Simulation summary

At the an independent-particle absorption spectrum (r2SCAN, shifted to HSE06's gap) level, monoclinic Mo2Sb3BO12 (C2/c, monoclinic) shows an optical anisotropy Δn (589 nm) of 0.205, an index of refraction at 589 nm of 2.38 and a computed absorption onset offset E_onset − E_g of 0.09 eV.
At the an independent-particle absorption spectrum (r2SCAN, shifted to HSE06's gap) level, monoclinic Ba3CaMoO7 (P21, monoclinic) shows an optical anisotropy Δn (589 nm) of 0.026, an index of refraction at 589 nm of 2.15 and a computed absorption onset offset E_onset − E_g of 0.25 eV.
At the an independent-particle absorption spectrum (r2SCAN, shifted to HSE06's gap) level, orthorhombic Cs2CdP2O7 (Pnma, orthorhombic) shows an optical anisotropy Δn (589 nm) of 0.009, an index of refraction at 589 nm of 1.60 and a computed absorption onset offset E_onset − E_g of 0.71 eV.
At the r2SCAN+rVV10 level, orthorhombic GaTeCl (Pnnm, orthorhombic) (gap: own, wavelength: 589, thickness: 500) shows an optical anisotropy Δn (589 nm) of 0.486.
According to an independent-particle absorption spectrum (r2SCAN, shifted to HSE06's gap), orthorhombic TeSeO4 (Ima2, orthorhombic) has an optical anisotropy Δn (589 nm) of 0.326, an index of refraction at 589 nm of 2.14 and a computed absorption onset offset E_onset − E_g of 0.12 eV.